Formula & Space group & Functional & Computed min. direct gap [eV] \\
\hline
K4Pd(PO4)2 & C2/m & r²SCAN & 2.47 \\